Simulation summary

compound & symmetry & system & theory & result \\
\hline
orthorhombic Ir3Ga & Cmmm & - & vdW-DF-cx & energy of formation -0.15 eV per atom \\
F-43m AlP(110) on Pnma GeS(100) & - & - & r²SCAN+rVV10 & work of separation 0.42 J/m²; shortest distance across 2.37 Å; interface dipole 0.75 eV \\
triclinic KVH2Cl8 & P-1 & - & r²SCAN+rVV10 & energy of formation -1.22 eV per atom \\
tetragonal SrRuGe3 & I4mm & - & r2SCAN & unscreened plasma energy of free electrons 3.99 eV; least unscreened plasma energy over polarisations 3.79 eV; lowest plasmon 15.52 eV; plasmonic quality −ε1/ε2 at 633 nm 0.43; sunlight absorbed by an opaque piece 40 %; daylight through a 10 nm film 31 % \\
trigonal Zr3NbAl2C2 & P3m1 & -1% biaxial strain in the (0001) plane & PBEsol & density of states within about 0.2 eV of the Fermi level 0.366 states/eV per atom; energy relative to the unstrained cell 2.912 meV/atom; mean in-plane stress, positive in tension -3.040 GPa \\
Sc4MgAg2Zn & R-3m & - & r2SCAN & volume 20.3 Å³ per atom \\
monoclinic CaCoP4O12 & C2/c & at 300 K & r²SCAN+U & median speed (heat carriers) 2.6 km/s \\
tetragonal Rb4Mg3Cl10 & I4/mmm & - & r²SCAN+rVV10 & mean electron mass 0.45 electron masses \\